First-principles data

Task: estimate the r2SCAN+rVV10 with HSE06 band edges result for a V(Te) center in HgGa4Sb4Te [R3m].
Answer: number of unpaired electrons (q = 0) 0.00, number of unpaired electrons (q = -1) 1 and number of unpaired electrons (q = -2) 0.00

Task: estimate the r2SCAN with HSE06 band edges result for a S(O) center in HfAs8O18 [C2/c] (8f site at (0.2, 0.44, 0.56)) (remark: further charges may be stable).
Answer: number of unpaired electrons (q = +4) 0.00, number of unpaired electrons (q = +3) 1, number of unpaired electrons (q = +2) 0.00, number of unpaired electrons (q = +1) 1 and number of unpaired electrons (q = 0) 0.00

Task: estimate the r2SCAN+rVV10 with HSE06 band edges result for a N(S) center in I-copper tungsten sulfide.
Answer: number of unpaired electrons (q = 0) 1 and number of unpaired electrons (q = -1) 0.00

Q: What does r2SCAN with HSE06 band edges give for a V(Al) center in silver indium aluminum oxide Ag2InAlO4 [P-3m1] (remark: further charges may be stable)?
A: The number of unpaired electrons (q = +1) is 0.00, the number of unpaired electrons (q = -1) is 0.00, the number of unpaired electrons (q = -2) is 1 and the number of unpaired electrons (q = -3) is 0.00.

Task: estimate the r2SCAN with HSE06 band edges result for a V(Ca) center in calcium niobium nitride Ca2NbN3 [C2/c].
Answer: number of unpaired electrons (q = +4) 0.00, number of unpaired electrons (q = +2) 0.00, number of unpaired electrons (q = +1) 1, number of unpaired electrons (q = 0) 0.00 and number of unpaired electrons (q = -2) 0.00

Task: estimate the r2SCAN with HSE06 band edges result for a Sb(Ge) center in BeGeP2 [I-42d] (remark: further charges may be stable).
Answer: number of unpaired electrons (q = +1) 0.00 and number of unpaired electrons (q = 0) 1

Q: What does r2SCAN with HSE06 band edges give for a V(Nb) center in barium aluminum niobate (Ba2AlNbO6) [Fm-3m]?
A: The number of unpaired electrons (q = +1) is 0.00, the number of unpaired electrons (q = 0) is 1, the number of unpaired electrons (q = -1) is 2, the number of unpaired electrons (q = -4) is 1 and the number of unpaired electrons (q = -5) is 0.00.

Task: estimate the r2SCAN with HSE06 band edges result for La on Sr's site in SrSi7P10 [P1].
Answer: number of unpaired electrons (q = +1) 0.00 and number of unpaired electrons (q = 0) 1